We ran r²SCAN on YTh2SiN5 (Pna21) and found that its magnetic moment is 0.00 μB per formula unit.
We ran r²SCAN on Mn1 N2 W1 (Pbcm) and found that its magnetic moment is 0.00 μB per formula unit.
We ran r²SCAN on LiCa2Ge2 (C2/m) and found that its magnetic moment is 0.00 μB per formula unit.
We ran GGA-PBEsol on Ga5 O10 Sc2 (R-3m) and found that its magnetic moment is 0.00 μB per formula unit.
When UNi2B2C (I4/mmm) is calculated with GGA-PBEsol, the magnetic moment is 0.00 μB per formula unit.
We ran r²SCAN on Br6 Ca1 Cr1 (R-3) (remark: another spin order may be lower) and found that its magnetic moment is 2.00 μB per formula unit.
We ran rev-vdW-DF2 on Cr1 Ge2 V1 Zr2 (Immm) (remark: doubtful) and found that its magnetic moment is 0.36 μB per formula unit.
When Cu1 I4 Sc1 (C2/m) is calculated with r²SCAN+D4, the magnetic moment is 0.00 μB per formula unit.
When Ag1 Nb1 S2 (P63mc) is calculated with r²SCAN+rVV10, the magnetic moment is 0.00 μB per formula unit.
We ran AM05 on B1 Fe6 Si2 (P-62m) and found that its magnetic moment is 12.25 μB per formula unit.
When As1 Pd3 (I-4) is calculated with GGA-PBE, the magnetic moment is 0.00 μB per formula unit.
When Al1 Mo1 Ti2 (P4/mmm) is calculated with r²SCAN, the magnetic moment is 0.00 μB per formula unit.
We ran GGA-PBE on Cu2 O3 (R-3c) and found that its magnetic moment is 0.00 μB per formula unit.
When Fe1 Ni2 Y1 (R-3m) is calculated with r²SCAN, the magnetic moment is 3.3 μB per formula unit.
When thiospinel CuRh2S4 is calculated with PBE0, the magnetic moment is 0.00 μB per formula unit.
We ran GGA-PBEsol on As1 Ba2 Bi1 O6 (Cmc21) and found that its magnetic moment is 0.00 μB per formula unit.
When Ni2 Re7 Ti9 (P-31m) is calculated with r²SCAN, the magnetic moment is 0.00 μB per formula unit.
When Al1 Co1 Ni2 (P4/mmm) is calculated with r²SCAN+rVV10, the magnetic moment is 2.13 μB per formula unit.
When Fe2 Mn1 (P-3m1) is calculated with GGA-PBE (remark: another spin order may be lower), the magnetic moment is 4.98 μB per formula unit.
We ran r²SCAN on Fe1 Ge2 Ru1 Sr1 (F222) (remark: another spin order may be lower) and found that its magnetic moment is 2.38 μB per formula unit.
When Tl3AgSe2 (P21/c) is calculated with r²SCAN+rVV10, the magnetic moment is 0.00 μB per formula unit.
When C1 Hf2 V1 (P63/mmc) is calculated with HSE (remark: another spin order may be lower), the magnetic moment is 1.85 μB per formula unit.
We ran r²SCAN+U on F5 Fe2 Li1 (Fddd) and found that its magnetic moment is 0.00 μB per formula unit.
We ran r²SCAN+rVV10 on WS2 (P-62c) and found that its magnetic moment is 0.00 μB per formula unit.
When Zn2PdV2O8 (P-1) is calculated with r²SCAN, the magnetic moment is 0.00 μB per formula unit.
When C1 K1 N1 S1 (Pm) is calculated with r²SCAN, the magnetic moment is 0.00 μB per formula unit.
We ran r²SCANh on NaRhS2 (R-3m) and found that its magnetic moment is 0.00 μB per formula unit.
We ran r²SCAN+rVV10 on Ge3SeS2 (P21/m) and found that its magnetic moment is 0.00 μB per formula unit.
When Ba1 Co1 O6 Ta1 (P312) is calculated with PBEsol+SOC (remark: another spin order may be lower), the magnetic moment is 2.00 μB per formula unit.
When cubic GaV4S8 is calculated with HSEsol, the magnetic moment is 7.00 μB per formula unit.
When Al2 Li2 S5 Zn1 (Pna21) is calculated with r²SCAN, the magnetic moment is 0.00 μB per formula unit.
We ran HSEsol on Ag2 Hg1 S3 Se1 Sn1 (Cm) and found that its magnetic moment is 0.00 μB per formula unit.